Calculated properties

We ran self-consistent phonons (a learned potential corrected by r2SCAN, on DFT's structure as the potential relaxed it when warm) on monoclinic Pb₃TiO₅ (P2₁) and found that its dynamical stabilization temperature (SCPH, r2SCAN-corrected potential) is 0.0 K, its anharmonicity measure σ^A at 300 K without zero-point motion (SCPH, r2SCAN-corrected potential) is 0.28, its lowest static phonon frequency among unit-cell-doubling modes at 300 K from SCPH using an r²SCAN-corrected interatomic potential is 19 cm-1, its static-limit frequency of the softest q = 0 optical phonon at 300 K from SCPH with a machine-learned force field corrected to r²SCAN is 26 cm-1, its static frequency of the lowest zone-center optical phonon, if polar, at 300 K (SCPH, r2SCAN-corrected potential) is 26 cm-1 and its lowest static mode wavenumber in the superlattice at 300 K from SCPH using an r2SCAN-corrected machine-learned force field is 19 cm-1.